[r²SCAN+rVV10 with HSE06 band edges] molybdenite (MoS2) [P63/mmc, hexagonal], P-for-S substitution (P_S), growth conditions giving the lowest defect formation energy: energy of defect formation with the Fermi level at the gap centre = 0.65 eV
[r²SCAN+rVV10 with HSE06 band edges] orthorhombic Ba2ZnBi2 [Ibam, orthorhombic], Zn-on-Bi antisite defect (Zn_Bi), growth conditions giving the lowest defect formation energy: energy of defect formation with the Fermi level at the gap centre = 1.88 eV
[r²SCAN with HSE06 band edges] cubic CdZn7Se8 [F-43m, cubic], F-for-Se substitution (F_Se), 16e site, x = 0.87, y = 0.87, z = 0.87, in the growth limit that most favours the defect: energy of defect formation with the Fermi level at the gap centre = 0.82 eV
[r²SCAN with HSE06 band edges] monoclinic NaBS2O8 [P2/c, monoclinic], B vacancy (V_B), growth conditions giving the lowest defect formation energy (remark: further charges may be stable): energy of defect formation with the Fermi level at the gap centre = 0.91 eV
[r²SCAN+rVV10 with HSE06 band edges] orthorhombic Na2AuSb [Cmcm, orthorhombic], Au-on-Na antisite defect (Au_Na), growth conditions giving the lowest defect formation energy: energy of defect formation with the Fermi level at the gap centre = 0.56 eV
[r²SCAN+rVV10 with HSE06 band edges] tetragonal Ba4In2Te2Se5 [P4/mbm, tetragonal], N-for-Te substitution (N_Te), growth conditions giving the lowest defect formation energy: energy of defect formation with the Fermi level at the gap centre = 3.44 eV
[r²SCAN+rVV10 with HSE06 band edges] rhombohedral P2TeS6 [R3, rhombohedral], F-for-S substitution (F_S), Wyckoff position 9b at (0, 0.68, 0.14), most favourable chemical potential limit for the defect: energy of defect formation with the Fermi level at the gap centre = 0.94 eV
[r²SCAN with HSE06 band edges] chalcopyrite BeSnP2, Sb-for-Sn substitution (Sb_Sn), growth conditions giving the lowest defect formation energy: energy of defect formation with the Fermi level at the gap centre = 1.17 eV
[r²SCAN with HSE06 band edges] tetragonal Zn3P2S8 [P-4n2, tetragonal], O-for-S substitution (O_S), Wyckoff position 8i (0.03, 0.24, 0.37), at the chemical potential limit that most favours the defect (remark: further charges may be stable): energy of defect formation with the Fermi level at the gap centre = 0.39 eV
[r²SCAN with HSE06 band edges] tetragonal Ba2TiSi2O8 [P4bm, tetragonal], Al-for-Ti substitution (Al_Ti), growth conditions giving the lowest defect formation energy (remark: further charges may be stable): energy of defect formation with the Fermi level at the gap centre = 1.06 eV
[r²SCAN+rVV10 with HSE06 band edges] tetragonal MgBeSn2As4 [I-4, tetragonal], O-for-As substitution (O_As), growth conditions giving the lowest defect formation energy: energy of defect formation with the Fermi level at the gap centre = 2.96 eV
[r²SCAN+rVV10 with HSE06 band edges] hexagonal CaAgBi [P63mc, hexagonal], Bi vacancy (V_Bi), growth conditions giving the lowest defect formation energy (remark: further charges may be stable): energy of defect formation with the Fermi level at the gap centre = 2.30 eV